Simulation summary

We ran r²SCAN with HSE06 band edges on F on O's site in GeTa2O6 [Cc] (site 4a at 0.42 0.42 0.08, in the growth that favours it most) (remark: further charges may be stable) and found that its formation energy with Fermi level in mid gap is 0.42 eV. We ran r²SCAN with HSE06 band edges on F_O in Sr2CaMoO6 [P2_1/c] (site 4e at 0.36 0.23 0.05, in the growth that favours it most) (remark: further charges may be stable) and found that its formation energy with Fermi level in mid gap is -1.14 eV. We ran r²SCAN with HSE06 band edges on In_Zr in monoclinic ZrO2 (in the growth that favours it most) (remark: further charges may be stable) and found that its formation energy with Fermi level in mid gap is 0.40 eV. When V_F in RbSbBrF3 [P-1] (site 2i at 0.22 0.26 0.7, in the growth that favours it most) is calculated with r²SCAN with HSE06 band edges, the formation energy with Fermi level in mid gap is 1.04 eV.